DFT results

| compound | symmetry | functional | result |
|---|---|---|---|
| ScIn3S6 | P21/m | r2SCAN+D3(BJ)-ATM | unit cell volume 414.1 Å³; number of atoms in the cell 20; volume per atom 20.71 Å³ |
| Y₄Ni₂AlGa | P4/mmm | DFT-PBEsol | unit cell volume 163.7 Å³; number of formula units Z 1; volume per atom 20.46 Å³ |
| Y₂IrGa₃ | P6₃/mmc | MACE-MPA-0 (machine-learned potential) | unit cell volume 223.6 Å³; number of formula units Z 2 |
| HgZnGe₂Bi₄ | I4̄ | DFT-HSE06 | unit cell volume 532.9 Å³; number of formula units Z 2; volume per atom 33.31 Å³ |
| Sr₂Ir | I4/mcm | DFT-PBEsol | unit cell volume 343.8 Å³; number of formula units Z 4; volume per atom 28.65 Å³ |
| Ac₂BiAs | Fd3̄m | r2SCAN+rVV10 | unit cell volume (Z = 16) 2338 Å³ |
| NbMn2Co4Ge | P4/mmm | DFT-r2SCAN | unit cell volume (Z = 1) 99.52 Å³ |
| AlInP2 | P4/mmm | DFT-r2SCAN | unit cell volume 74.38 Å³; number of atoms in the cell 4 |
| Mg₂Ni₂B₃C₂ | I4/mmm | DFT-PBE | unit cell volume 189.9 Å³; number of atoms in the cell 18 |
| W₂Ta | I4/mmm | EAM (force field) | unit cell volume (6 atoms) 98.65 Å³; volume per atom 16.44 Å³ |
| Cd₃HgZnS₅ | Cm | DFT-r2SCAN | unit cell volume 484.3 Å³; number of formula units Z 2; volume per atom 24.22 Å³ |
| KBa₃Ir₂Ta₂O₁₂ | Pn3̄m | DFT-PBEsol | unit cell volume (Z = 2) 514.0 Å³ |
| Hf₃ZnC₂Bi | P2/m | DFT-r2SCAN | unit cell volume (14 atoms) 238.6 Å³ |
| Li₂Cd₅ | P4/mbm | AM05 | unit cell volume (14 atoms) 267.6 Å³ |
| Be₂B₂O₅ | Ima2 | DFT-r2SCAN | unit cell volume (36 atoms) 298.8 Å³ |
| Y₂Al₂O₅Cl₂ | I4/mmm | r2SCAN+D4 | unit cell volume 334.8 Å³; number of atoms in the cell 22 |
| NaCd₂InS₄ | Pmm2 | DFT-PBEsol | unit cell volume (8 atoms) 205.1 Å³ |
| HfAg₅ | P6̄2m | SOGGA11 | unit cell volume 112.6 Å³; number of atoms in the cell 6 |
| SrHgSn₂O₆ | Pmc2₁ | DFT-r2SCAN | unit cell volume (Z = 2) 258.0 Å³ |
| LiRhAl₂ | Fm3̄m | DFT-PBEsol | unit cell volume (Z = 4) 214.0 Å³ |
| Mg₂Hg₄TeSe₅ | Cm | DFT-r2SCAN | unit cell volume (24 atoms) 706.8 Å³ |
| Sr₃RuN₃ | P6₃/m | DFT-r2SCAN | unit cell volume (14 atoms) 276.5 Å³ |
| Mg₂Cd₂ZnS₅ | Imm2 | PET-MAD-S 1.6 (machine-learned potential) | unit cell volume 460.6 Å³; number of atoms in the cell 20 |
| CaGaSn₂ | I4/mmm | DFT-r2SCAN | unit cell volume (Z = 2) 197.3 Å³ |